With GGA-PBEsol, we obtain for PtMo4 [R-3m] (remark: doubtful) an ω_p ∥ c of 5.260 eV.
Calculations on In2Se2S [I41md] with G0W0 with spin-orbit coupling yield a calculated bandgap of 2.81 eV.
Calculations on NiFe6V5 [Immm] with r²SCAN yield a zz component of the Ni electric-field-gradient tensor in its principal axis system of -1.46 ×10²¹ V/m², an EFG asymmetry parameter η at the Ni site of 0.88, a Ni quadrupolar coupling magnitude of 5.74 MHz and a max. NQR freq. (Ni) of 3.22 MHz.
Calculations on a Si_{N}-Ti_{Si} pair in β-silicon nitride [P6_3/m] with HSE (remark: some electrons of Si_N–Ti_Si(-3) may be the host's own) yield an E(2-/3-) - E_VBM of 5.50 eV and an E_CBM - E(2-/3-) of 0.27 eV.
With r²SCAN, we obtain for PdCd3Ca3O8 [R-3m] an enthalpy of formation of -1.94 eV/atom.
Calculations on Sn vacancy in Cu2CdSnSe2S2 [Fmm2] with r2SCAN with HSE06 band edges yield a luminescence band width at 300 K for capture of an electron by the defect with charge +2 of 0.29 eV.
Calculations on ZnZr [P4/mmm] with r2SCAN+D3(BJ) yield an enthalpy of formation of -0.33 eV/atom.
Calculations on Ir7Sc [Fm-3m] with r²SCAN yield a Sc 3d partial density of states at the Fermi level per eV per Sc atom of 0.28 and an Ir 5d partial density of states at the Fermi level per eV per Ir atom of 0.60.
With r²SCAN, we obtain for a film of ZrC on BeTe(001) an interfacial energy of 0.30 J m⁻².
With HSE, we obtain for SnScSr2O6 [Fm-3m] a calculated E_g (one spin channel) of 6.36 eV.
With r²SCAN, we obtain for TiNp2Tl3S6 [C2/m] an energy above the convex hull of 43 meV per atom, a cohesive energy per atom of 4.50 eV/atom, a crystal density of 7.17 g/cm3 and a formation energy with SOC of -1.322 eV/atom.
With GGA-PBEsol, we obtain for NiCo3 [Pm-3m] (pressure: 1.5 GPa) a lowest optical-branch frequency at the BZ center (negative for an imaginary mode) of 186.4 cm^-1.
Calculations on CuCaBaSi3 [Fmmm] with r²SCAN yield a mean Bader effective charge Q_B of Ba of 1.21 e, a mean Bader effective charge Q_B of Ca of 1.42 e, a mean Bader effective charge Q_B of Cu of -0.44 e and a mean Bader effective charge Q_B of Si of -0.73 e.
With r2SCAN+rVV10, we obtain for C12H11NO6 [P-1] an average atomic basin volume of carbon from Bader analysis of 9.0 Å³, an average atomic basin volume of hydrogen from Bader analysis of 6.2 Å³, an average atomic basin volume of oxygen from Bader analysis of 15.8 Å³ and an average atomic basin volume of nitrogen from Bader analysis of 7.0 Å³.
With HSE, we obtain for CrAlFeO4 [Imma] an enthalpy of formation of -2.46 eV/atom.
Calculations on SnSr2Se3 [P-3m1] with r2SCAN+rVV10 yield an electron effective mass in the ab plane of 0.23 m_0 and an electron effective mass along [001] of 0.94 m_0.
Calculations on YMgCH [Pnma] with r2SCAN+rVV10 yield a calculated bandgap of 0.00 eV.
Calculations on the (20-1) surface of Sc2Nb [C2/m] (ending in Sc over Sc and Nb) with r²SCAN yield a surface energy per unit area of 1.37 J m⁻².
Calculations on MgZnF4 [Pnc2] with GW (G0W0 from r2SCAN) yield a calculated bandgap of 9.58 eV.
With r²SCAN, we obtain for B20 rhodium silicide [P2_13] a bulk modulus K of 246 GPa.
With r2SCAN+U, we obtain for cubic manganese hexafluorozirconate [Fm-3m] a m*_DOS (electrons) of 14 m_0, a CB effective density of states at 300 K of 1.3e+21 cm^-3, an energy separation to the next conduction band of the same spin of 0.00 eV, a hole mass of 33 m_0, a valence band DOS mass of 25 m_0 and an effective density of states in the valence band at 300 K of 3.1e+21 cm^-3.
Calculations on bismuth zinc titanate [I4mm] with r2SCAN shifted to the HSE06 gap yield an index of refraction at 589 nm for light polarized perpendicular to the c-axis of 2.47 and a c-axis refractive index at 589 nm of 2.33.
With r²SCAN, we obtain for NaAg2AlF6 [R-3] an energy offset between the first and second valence bands of 0.00 eV.
With r²SCAN, we obtain for Ga2ZnPt2Sc [P-3m1] an unscreened plasma energy of the conduction electrons of 6.21 eV, a lowest bare plasma energy over all polarisations of 5.75 eV, a lowest volume plasmon energy E_p of 14.90 eV, a Q_LSP (−ε′/ε″) at 633 nm of 0.30, a solar absorptance at zero transmittance of 35 % and a visible light transmittance of a 10 nm film of 32 %.
With r2SCAN+rVV10, we obtain for BiGeTe3 [P-31m] a dω_max/dP of 2.4 cm-1/GPa, a Grüneisen parameter of the highest-frequency mode of 0.17, a lowest Grüneisen parameter among modes from 50 cm-1 upward of -0.3 and a B_0 of 21 GPa.
With r²SCAN, we obtain for strontium orthoborate [R-3c] an average atomic basin volume of strontium from Bader analysis of 16.6 Å³, an average atomic basin volume of boron from Bader analysis of 1.6 Å³ and an average atomic basin volume of oxygen from Bader analysis of 15.9 Å³.
Calculations on FeNb8 [I4/mmm] with MACE-MPA-0 (machine-learned potential) yield an enthalpy of formation of -0.01 eV/atom.
Calculations on AlZnBaF7 [P2_1/c] with r²SCAN yield an elastic modulus c11 of 98.1 GPa, an elastic modulus c12 of 45.8 GPa, an elastic modulus c13 of 55.3 GPa, an elastic modulus c22 of 151 GPa, an elastic modulus c23 of 51.9 GPa and an elastic modulus c33 of 102 GPa.
With r²SCAN, we obtain for Sn2In3CoSc3 [P-62m] a modulus of elasticity in shear of 43.8 GPa, a Young's modulus of 110 GPa, a Poisson ratio (ν) of 0.25, a crystal density of 6.66 g/cm3, an inverse volume compressibility of 74.6 GPa and a universal anisotropy of 0.13.
With r²SCAN, we obtain for NiCoFe14 [Cmmm] a nearest-neighbour Fe–Co distance of 2.45 Å, a nearest-neighbour Fe–Fe distance of 2.47 Å and a nearest-neighbour Fe–Ni distance of 2.47 Å.
With r²SCAN, we obtain for Ga3Pt3Ni2 [P6_3/mcm] a zz component of the Ni electric-field-gradient tensor in its principal axis system of -4.73 ×10²¹ V/m², an EFG asymmetry parameter η at the Ni site of 0.00, a Ni quadrupolar coupling magnitude of 18.5 MHz, a max. NQR freq. (Ni) of 9.27 MHz, a zz component of the Ga electric-field-gradient tensor in its principal axis system of 6.91 ×10²¹ V/m² and an EFG asymmetry parameter η at the Ga site of 0.10.
Calculations on Br on As's site in Ga8BiAs7 [F-43m] with the study of a defect in HSE06 (with r2SCAN's lattice and size correction) yield a HSE06 donor ionization energy of 0.04 eV and an ionisation energy of the defect's deepest level with respect to the nearer band edge (HSE06) of 0.04 eV.